DFT results

When SrScAgTe3 (Cmcm) is calculated with PBEsol, the unit-cell volume (Z = 4) is 670.2 Å³.
We ran r2SCAN+rVV10 on NiHfAs2 (Pnnm) and found that its cell volume (Z = 4) is 283.2 Å³ and its volume per atom is 17.70 Å³.
When In9Co2K (P6/mmm) is calculated with PBEsol, the unit cell volume is 274.2 Å³ and the number of formula units Z is 1.
When Al3Cu2Pt (P4/mmm) is calculated with MACE-MPA-0 (machine-learned potential), the volume of the unit cell (6 atoms) is 82.31 Å³ and the volume per atom is 13.72 Å³.